Computed values

[r2SCAN] ScNi4Ir in F-43m: imaginary part of the interband dielectric function at 3 eV = 14, imaginary part of the interband dielectric function at 5 eV = 6.8
[r2SCAN+rVV10] t-HfO2 (001) (distorted by relaxation) on a body-centered cubic W (100) substrate (remark: an idealized interface; this method failed its lab check): ion-clamped inverse interfacial capacitance Ci⁻¹ = -1.1 m²/F, EOT increase with ions held fixed = -0.4 Å